Q: What does r2SCAN+U give for Cu2HgO2 (C2/m)?
A: The volume of the unit cell is 147.2 Å³, the number of formula units Z is 2 and the volume per atom is 14.72 Å³.